Crystal & Space group & System & Functional & Lattice thermal conductivity within one 100 nm grain (a) [W/(m K)] & Lattice thermal conductivity within one 100 nm grain (b) [W/(m K)] & Lattice thermal conductivity within one 100 nm grain (c) [W/(m K)] \\
\hline
K4MnBr6 & R-3c & at 300 K & r²SCAN+U+rVV10 & 0.41 & 0.41 & 0.58 \\
Cu2NiMn3O8 & R-3m, rhombohedral & temp. 600 K & r²SCAN+U & 2.3 & 2.3 & 2.4 \\
Ca3ZnMnO6 & R-3c, rhombohedral & temp. 300 K & r²SCAN+U & 2.4 & 2.4 & 4.4 \\
ZnBeTe2 & Pmn21, orthorhombic & temp. 300 K & r²SCAN+rVV10 & 8.9 & 6.1 & 6.3 \\
K2CdCr2O8·2H2O & P-1 & at 300 K & r2SCAN meta-GGA & 1.3 & 1.4 & 1.2 \\
barium thioaluminate (BaAl2S4) & P4/nbm, tetragonal & temp. 300 K & r²SCAN+rVV10 & 1.8 & 1.8 & 8.9 \\
CdCl2-type cobalt chloride & R-3m, rhombohedral & temp. 600 K & r²SCAN+U+rVV10 & 3.3 & 3.3 & 0.49 \\